With HSE06, we obtain for W migration by the interstitial mechanism in GaN (wurtzite, charge +3, unpaired electrons: 1) (remark: this method missed its lab check) a migration barrier (within the (0 0 1) plane) of 1.45 eV.
Calculations on the 119Sn nuclear gamma resonance (NGR) spectrum of orthorhombic Sn₂GeSe₃ (Immm, #71) with r2SCAN+rVV10 yield an isomer shift against CaSnO3 or SnO2 (Sn) of 3.64 mm/s, a quadrupole splitting (Sn) of 0.11 mm/s and a field gradient Vzz (Sn) of -1.27 ×10²¹ V/m².
Calculations on YTiSbO6 (P312) with HSE06 yield a computed least direct gap of 4.89 eV, a computed band gap with spin-orbit coupling of 4.72 eV, a density of 5.26 g/cm³ and an energy above competing phases of 15 meV/atom.
Calculations on rhombohedral FeCr₃V₂ (R-3m, #166) with MACE-MPA-0 (machine-learned potential) yield a shear modulus (Hill average) of 70.72 GPa, a Young's modulus (Hill average) of 188.7 GPa, an elastic constant C11 of 296.2 GPa, an elastic constant C12 of 167.3 GPa, an elastic constant C13 of 124.8 GPa and an elastic constant C33 of 284.1 GPa.
Calculations on crystalline Mo₃Os on top of a-HfO₂ with r2SCAN with HSE06 band edges (remark: a learned potential made the glass; doubtful) yield a hole barrier of 3.815 eV.
Calculations on monoclinic La₅CaS₆ (C2/m, #12) with r2SCAN+rVV10 yield a plasma frequency of 3.98 eV, a rms Fermi velocity of 5.82 ×10⁵ m/s, a resistivity times mean free path of 18.9 ×10⁻¹⁶ Ω m², a lowest plasma frequency of 3.79 eV, a highest plasma frequency of 4.22 eV and a resistivity times mean free path along best axis of 17.1 ×10⁻¹⁶ Ω m².
Calculations on rhombohedral SiAsSe₃ (R-3, #148) with r2SCAN+rVV10 yield an electron mass (in the ab plane) of 0.54 m_e and an electron mass (along c) of 0.59 m_e.
With r2SCAN+U+rVV10, we obtain for monoclinic MnNaRbCl₄ (P2₁/m, #11) a mean electron effective mass of 0.55 m_e.